r2SCAN+rVV10 shifted to the HSE06 gap gives La3NSe3 (C2/m) a RI (λ = 589 nm, ⊥ ab plane) of 2.75, a b-axis refractive index at 589 nm of 2.78 and a refractive index along the a axis at 589 nm of 2.85. r2SCAN+rVV10 shifted to the HSE06 gap predicts that RbYIn2Cl6 (R3) has a no(589 nm) of 1.94 and a refractive index at 589 nm for light polarized along c of 1.92. r2SCAN+rVV10 shifted to the HSE06 gap gives C15H12N6O3Zn (No. 2) an index of refraction at 37° to the a-axis for a wavelength of 589 nm of 1.49, a RI at 589 nm (close to the ab-plane normal) of 1.93 and a refractive index at 589 nm for light polarized at 41° to b of 1.96. r2SCAN shifted to the HSE06 gap predicts that TlSc2PuO8 (Cmmm) has a refractive index along the a axis at 589 nm of 2.57, a b-axis refractive index at 589 nm of 2.37 and a refractive index at 589 nm for light polarized along c of 2.51. r2SCAN shifted to the HSE06 gap gives Al2TeO6 (No. 150) a no(589 nm) of 1.88 and a refractive index at 589 nm for light polarized along c of 1.82. r2SCAN shifted to the HSE06 gap predicts that Ba2CuB2O6 (No. 12) has an index of refraction at 27° to the a-axis for a wavelength of 589 nm of 1.75, a refractive index at 589 nm at 52° to the c axis of 1.77 and a b-axis refractive index at 589 nm of 1.99. r2SCAN shifted to the HSE06 gap predicts that CuPS3 (P42/mnm) has a no(589 nm) of 2.63 and a refractive index at 589 nm for light polarized along c of 2.99. In experiments on HfTiO4 (orthorhombic, Pbcn), the refractive index is 2.08 (film, at 550 nm, as deposited, XPS Hf:Ti 0.48:0.52). r2SCAN shifted to the HSE06 gap predicts that HfTiO4 (I41md) has a no(589 nm) of 2.25 and a refractive index at 589 nm for light polarized along c of 2.39. r2SCAN shifted to the HSE06 gap gives zircon-type VGdO4 a no(589 nm) of 2.04 and a refractive index at 589 nm for light polarized along c of 2.22. r2SCAN+rVV10 shifted to the HSE06 gap predicts that AgLaCaSe2S (No. 63) has a refractive index along the a axis at 589 nm of 2.84, a b-axis refractive index at 589 nm of 2.87 and a refractive index at 589 nm for light polarized along c of 2.78. r2SCAN+rVV10 shifted to the HSE06 gap gives Ag3PuCl6 (R-3) a no(589 nm) of 1.87 and a refractive index at 589 nm for light polarized along c of 1.90. r2SCAN shifted to the HSE06 gap predicts that Lu4N2S3 (No. 12) has a refractive index at 589 nm at 53° to the c axis of 2.51, an index of refraction at 15° to the a-axis for a wavelength of 589 nm of 2.59 and a b-axis refractive index at 589 nm of 2.59. r2SCAN+rVV10 shifted to the HSE06 gap predicts that ordered Mg0.75Zn0.25Br2 (No. 166) has a no(589 nm) of 1.92 and a refractive index at 589 nm for light polarized along c of 1.89. r2SCAN+rVV10 shifted to the HSE06 gap predicts that Rb3LaSc2Se6 (C2/m) has a RI (λ = 589 nm, ⊥ ab plane) of 2.38, a b-axis refractive index at 589 nm of 2.58 and a refractive index along the a axis at 589 nm of 2.58. r2SCAN shifted to the HSE06 gap gives PuGd6O12 (No. 148) a no(589 nm) of 2.14 and a refractive index at 589 nm for light polarized along c of 2.09. r2SCAN shifted to the HSE06 gap gives TaAcSr2N4 (No. 31) a refractive index along the a axis at 589 nm of 2.45, a b-axis refractive index at 589 nm of 2.40 and a refractive index at 589 nm for light polarized along c of 2.39. r2SCAN shifted to the HSE06 gap predicts that V2RuTlO8 (No. 12) has an index of refraction at 14° to the a-axis for a wavelength of 589 nm of 2.47, a refractive index at 589 nm at 19° to the c axis of 2.71 and a refractive index at 589 nm for light polarized at 23° to b of 2.86. r2SCAN+rVV10 shifted to the HSE06 gap gives HfTb2Tl2S6 (No. 12) a refractive index n for 589 nm light polarised nearly normal to the b–c plane of 2.68, a b-axis refractive index at 589 nm of 2.74 and a refractive index at 589 nm at 3° to the c axis of 2.77. r2SCAN+rVV10 shifted to the HSE06 gap predicts that TlCuAsCl6 (C2) has a RI at 589 nm (close to the ab-plane normal) of 2.34, a refractive index at 589 nm for light polarized at 9° to b of 2.36 and a refractive index along the a axis at 589 nm of 3.20. r2SCAN shifted to the HSE06 gap predicts that ReK2O3 (No. 193) has a no(589 nm) of 1.93 and a refractive index at 589 nm for light polarized along c of 2.46. r2SCAN+U shifted to the HSE06 gap gives Zr2NiNaF11 (No. 12) a refractive index at 589 nm for light polarized along c of 1.49, a b-axis refractive index at 589 nm of 1.51 and a n(589 nm) for E ⊥ bc of 1.52. r2SCAN+U shifted to the HSE06 gap predicts that Sn2Ni3Li5O10 (No. 2) has an index of refraction at 38° to the a-axis for a wavelength of 589 nm of 1.21, a refractive index at 589 nm for light polarized at 25° to b of 1.81 and a refractive index at 589 nm at 32° to the c axis of 1.97. r2SCAN+rVV10 shifted to the HSE06 gap predicts that C4H8O2 (No. 2) has a refractive index at 589 nm for light polarized at 3° to b of 1.48, a refractive index at 589 nm at 31° to the c axis of 1.57 and an index of refraction at 31° to the a-axis for a wavelength of 589 nm of 1.58. r2SCAN+rVV10 shifted to the HSE06 gap gives C18H10F12I2N2 (No. 2) an index of refraction at 44° to the a-axis for a wavelength of 589 nm of 1.57, a refractive index at 589 nm at 26° to the c axis of 1.77 and an index of refraction at 46° to the a-axis for a wavelength of 589 nm of 2.24. r2SCAN+U shifted to the HSE06 gap gives Li3NiIn2O6 (C2/m) a refractive index at 589 nm at 42° to the c axis of 2.19, a b-axis refractive index at 589 nm of 2.25 and an index of refraction at 24° to the a-axis for a wavelength of 589 nm of 2.33. r2SCAN+rVV10 shifted to the HSE06 gap gives VS2Br2 (No. 2) a RI at 589 nm (close to the ab-plane normal) of 2.50, a refractive index at 589 nm for light polarized at 28° to b of 2.68 and an index of refraction at 59° to the a-axis for a wavelength of 589 nm of 2.77. r2SCAN+rVV10 shifted to the HSE06 gap gives C22H16F6N4O8S2U (No. 2) a refractive index at 589 nm for light polarized at 40° to b of 1.58, a refractive index at 589 nm at 31° to the c axis of 1.83 and an index of refraction at 32° to the a-axis for a wavelength of 589 nm of 1.97. r2SCAN+rVV10 shifted to the HSE06 gap predicts that LiPdCl4 (P-1) has a refractive index at 589 nm at 27° to the c axis of 2.51, a refractive index at 589 nm for light polarized at 41° to b of 2.67 and an index of refraction at 14° to the a-axis for a wavelength of 589 nm of 4.41. r2SCAN shifted to the HSE06 gap predicts that RbPuO6Se (No. 1) has a refractive index at 589 nm for light polarized at 36° to b of 1.77, a refractive index at 589 nm at 23° to the c axis of 1.94 and an index of refraction at 43° to the a-axis for a wavelength of 589 nm of 2.10. r2SCAN+U shifted to the HSE06 gap predicts that Fe2NbV3(PO4)6 (P1) has a refractive index at 589 nm at 59° to the c axis of 1.82, a refractive index at 589 nm for light polarized at 54° to b of 1.84 and an index of refraction at 27° to the a-axis for a wavelength of 589 nm of 1.93. r2SCAN+rVV10 shifted to the HSE06 gap predicts that PbPmInBr6 (P-31c) has a no(589 nm) of 2.17 and a refractive index at 589 nm for light polarized along c of 2.12. r2SCAN+rVV10 shifted to the HSE06 gap gives TlOCl (Pmmn) a refractive index along the a axis at 589 nm of 2.34, a b-axis refractive index at 589 nm of 2.31 and a refractive index at 589 nm for light polarized along c of 2.27.